Crystal	Symmetry	Case	Functional	Remark	Result
amorphous Ge₀.₃Te₀.₂Se₀.₅	-	-	r2SCAN+rVV10	a learned potential made the glass	isochoric specific heat capacity from harmonic phonons at 500 K 0.282 J/(g K); isochoric specific heat capacity from harmonic phonons at 600 K 0.284 J/(g K)
Na₂GeO₂(OH)₂·5H₂O	P2₁, #4	-	r2SCAN+rVV10	-	EFG tensor eigenvalue Vzz for Ge -7.40 ×10²¹ V/m²; quadrupole asymmetry parameter for germanium 0.41; abs(CQ) for Ge 35.1 MHz; highest nuclear quadrupole resonance frequency of germanium 5.76 MHz
InSbSe₄	C2/m, #12	-	r2SCAN-L	-	density of states within about 0.2 eV of the Fermi energy 0.325 states/eV per atom
Ge2O	Immm	-	r2SCAN+U	-	D_calc 4.32 g/cm3; density of states at the Fermi level 0.044 per eV per atom
Ag₂In	Cmcm, #63	-	r²SCAN	-	optical absorption per unit volume of a small spherical particle in water between 400 and 700 nm 13 μm²/μm³; optical absorption per unit volume of a small spherical particle in water between 700 and 1350 nm 3.3 μm²/μm³
AlSiO₃	P3̄1m, #162	-	r²SCAN	-	ΔEf -2.94 eV atom⁻¹
ordered In₀.₅Ga₀.₅As₀.₂₅P₀.₅Sb₀.₂₅	P2, #3	P = 0.5 GPa	r²SCAN	-	V/N 25.5 Å^3/atom
Mg6AlBi	Amm2	-	r²SCAN	-	V/N 22.6 Å^3/atom
SnTe₂	P3̄m1, #164	-	HSE06	-	density of states within about 0.2 eV of the Fermi energy 0.527 states/eV per atom; average band velocity magnitude at EF 8.559 10⁵ m/s
CrRu₂Si	R3̄m, #166	-	HSE06	-	V/N 12.6 Å^3/atom
orthorhombic OsAs₂(010) on top of monoclinic HfSe₃(001)	-	-	r2SCAN+rVV10 with HSE06 band edges	-	VBM of OsAs₂ relative to HfSe₃ 0.10 eV; CBM of OsAs₂ relative to HfSe₃ 0.52 eV
BaCa2Ti2O7	I4/mmm	-	r²SCAN	-	V/N 12.6 Å^3/atom